Computed values

silver arsenide (Pm3̄m) by DFT-HSE06 -> unit cell volume (4 atoms) 124.4 Å³
C3 Si3 Sn1 Ta1 (P3m1) by PET-OMAD-S (machine-learned potential) -> unit cell volume (Z = 1) 109.6 Å³
rhodochrosite (MnCO3) (R-3c) by RPBE+U (remark: not the ground state) -> unit cell volume (hexagonal axes) 338.4 Å³, number of atoms in the cell 30
Nb2 O8 Ti1 V1 (Cmmm) by SevenNet-l3i5 (machine-learned potential) -> unit cell volume (24 atoms) 278.7 Å³
N7 Sb1 Si6 (P31c) by DFT-HSE06 -> unit cell volume 321.7 Å³, number of atoms in the cell 28, volume per atom 11.49 Å³
Mo1 Pt6 Ta1 (P6̄m2) by DFT-PBEsol -> unit cell volume 121.6 Å³, number of atoms in the cell 8
B2 C2 Sr1 (I4/mcm) by DFT-PBEsol -> unit cell volume 232.0 Å³, number of formula units Z 4
Ta4NiC3 (P63/mmc) by DFT-PBE -> unit cell volume (16 atoms) 198.2 Å³, volume per atom 12.39 Å³
Fe6 Si6 Y1 (P6/mmm) by DFT-PBEsol -> unit cell volume 159.1 Å³, number of atoms in the cell 13
Sc4Nb4Sn3Ge (I4mm) by DFT-PBEsol -> unit cell volume 488.6 Å³, number of atoms in the cell 24
ordered Sb₂Se₁.₅Te₁.₅ (Pm) by PBE+D3(BJ) -> unit cell volume 289.4 Å³, number of atoms in the cell 10
B2 AuZn by DFT-PBEsol -> unit cell volume 30.64 Å³, number of formula units Z 1, volume per atom 15.32 Å³
Cd1 Mg1 S1 Te1 (R3m) by r2SCAN+D3(BJ)-ATM -> unit cell volume (hexagonal axes) 686.1 Å³, number of formula units Z 6
Cd5 Hg1 S3 Se3 (P3m1) by Stillinger-Weber (force field) -> unit cell volume 315.5 Å³, number of formula units Z 1
Rb3 S2 Ta1 Te2 (Fmm2) by r2SCAN+rVV10 -> unit cell volume (Z = 4) 1202 Å³, volume per atom 37.56 Å³
C1 Fe2 Zn2 (Cmcm) by DFT-PBE -> unit cell volume (60 atoms) 651.6 Å³, volume per atom 10.86 Å³
Au1 Sn1 (P6̄m2) by DFT (LDA) -> unit cell volume (2 atoms) 45.80 Å³
cubic titanium disulfide (Fd3̄m) by r2SCANh -> unit cell volume (48 atoms) 943.4 Å³
rock-salt NbC (Fm-3m) by rSCAN -> unit cell volume (8 atoms) 89.23 Å³
α-samarium metaborate by DFT-r2SCAN -> unit cell volume (Z = 4) 395.6 Å³
PdZn2Al6 (Immm) by DFT-r2SCAN -> unit cell volume 308.5 Å³, number of formula units Z 2
Lu1 O6 Ra2 Ta1 (P3̄m1) by PBE0 -> unit cell volume 472.8 Å³, number of atoms in the cell 30
Ga1 La1 Sb2 (C222₁) by DFT-r2SCAN -> unit cell volume 446.4 Å³, number of atoms in the cell 16, volume per atom 27.90 Å³
Cs1 Cu1 H4 O5 S1 (Cm) by MACE-MPA-0 (machine-learned potential) -> unit cell volume (Z = 2) 335.2 Å³
Sc6O5 (C2/m) by DFT-PBEsol -> unit cell volume (Z = 2) 260.1 Å³, volume per atom 11.82 Å³
Mg2ZnCdS4 (I-4) by SCAN+rVV10 -> unit cell volume 354.1 Å³, number of formula units Z 2, volume per atom 22.13 Å³
Ag2CuAl9 (P4/mmm) by DFT-PBEsol -> unit cell volume (Z = 1) 190.9 Å³
Al1 Ga1 P2 (I4̄2d) by DFT-PBEsol -> unit cell volume 324.6 Å³, number of formula units Z 4
GaSi3C3N (Pm) by DFT (LDA) -> unit cell volume (Z = 1) 82.28 Å³
Hf2ZrSiO8 (Cmm2) by DFT-PBE -> unit cell volume (Z = 2) 277.0 Å³
HfRu2Te6 (Pbca) by r2SCAN+rVV10 -> unit cell volume (Z = 4) 874.8 Å³, volume per atom 24.30 Å³
HfSn3O8 (C222) by DFT-PBEsol -> unit cell volume 331.9 Å³, number of atoms in the cell 24